First-principles data

TiO (P-62m), -2.4% biaxial strain in the (10-10) plane, other dimensions held / PBEsol+DMFT / largest lasting moment of a d shell in the paramagnet: 0.037 μB / largest instantaneous moment of a d shell: 1.482 μB / mass enhancement of the quasiparticles: 1.192
Al3CoSc3Sn2 (P-62m) / PBEsol+DMFT / largest lasting moment of a d shell in the paramagnet: 0.100 μB / largest instantaneous moment of a d shell: 1.384 μB / mass enhancement of the quasiparticles: 1.068
TiNbSi2As2 (P4mm), Mn substituting for Ti, 1 in 4 / PBEsol+DMFT / largest lasting moment of a d shell in the paramagnet: 1.378 μB / largest instantaneous moment of a d shell: 2.372 μB
Al3Co2Ta (P4/mmm) / PBEsol+DMFT / largest lasting moment of a d shell in the paramagnet: 0.194 μB / largest instantaneous moment of a d shell: 1.319 μB / mass enhancement of the quasiparticles: 1.356
alpha′-CoFe / PBEsol+DMFT / largest lasting moment of a d shell in the paramagnet: 2.320 μB / largest instantaneous moment of a d shell: 2.621 μB
Co2NiSi3P6 (C2), +1.2% biaxial strain in the (010) plane / PBEsol+DMFT / largest lasting moment of a d shell in the paramagnet: 0.349 μB / largest instantaneous moment of a d shell: 1.434 μB / mass enhancement of the quasiparticles: 1.433
AlCoY2 (P4/mmm) / PBEsol+DMFT / largest lasting moment of a d shell in the paramagnet: 0.745 μB / largest instantaneous moment of a d shell: 1.597 μB
Fe10MnV (C2/m) / PBEsol+DMFT / largest lasting moment of a d shell in the paramagnet: 2.243 μB / largest instantaneous moment of a d shell: 2.823 μB